- tetragonal BiGa2P (space group #122), B_i center: r2SCAN+rVV10 (remark: may include the filling of a band) binding energy of a single interstitial B atom -3.17 eV
- monoclinic AgPd8Te2 (space group #12): DFT (r2SCAN) average volume per atom 16.9 Å³ per atom
- Ag3AuBa3, film, in (100) orientation,, film thickness ~11 Å, plane indexed on the ordered lattice, Zn replacing the outermost Ag atoms: DFT (r2SCAN) work function φ 2.36 eV
- amorphous HfSiO4, In_Si center: hybrid DFT (HSE06) (remark: this method missed its lab check; a learned potential made the glass) std. dev. over sites, vertical level vs. VBM, 0 → -1 0.23 eV, std. dev. over sites, vertical level vs. VBM, -2 → -1 0.76 eV, std. dev. over sites, vertical level vs. VBM, -3 → -2 0.53 eV
- orthorhombic Fe3NiTi4 (space group #47): DFT (r2SCAN) real dielectric function ε1(633 nm) 3.4, imaginary part of the dielectric function at 633 nm 23
- monoclinic F9O3V4 (space group #5): r2SCAN+U formation energy relative to the convex hull 5 meV/atom, mass density 3.53 g/cm³
- AsSeS (space group P21): r2SCAN+rVV10 average Bader charge of As 0.75 e, average Bader charge of Se -0.16 e, average Bader charge of S -0.59 e
- K4(O2)6Br (space group Im-3): r2SCAN shifted to the HSE06 gap α_dir(589 nm) 7.7 per μm, theoretical maximum power conversion efficiency of a 0.5 μm thick solar cell from direct absorption 22.4 %